Calculated properties

Within DFT-r2SCAN, the F/Si₃/H stack (strain −1%, 1.5e13 holes/cm²) is found to have an electric-field-induced change in Eg of 26 meV, a gate voltage Vg of -3.28 V and a CET of 1.79 nm.
Within DFT-r2SCAN, Br/Si₃/H at a sheet electron density of 1.25×10¹³ cm⁻² is found to have an electric-field-induced change in Eg of 31 meV, a gate voltage Vg of 0.979 V and a CET of 1.46 nm.
H/Si₂/Br (strain −1.5%, 2E13 holes/cm²) was studied in VASP (PBE, rigid bands), where its electric-field-induced change in Eg equals -38 meV, its gate voltage Vg equals -1.46 V and its CET equals 1.67 nm.
H|Si3|Br at −2.5% strain with 8×10¹² holes per cm² was studied in our DFT code (LDA, rigid bands), where its electric-field-induced change in Eg equals -54 meV.